Simulation summary

[r2SCAN meta-GGA] tetragonal ScBiO4 (space group I4_1md), (110) surface: surface formation energy = 1.16 J m-2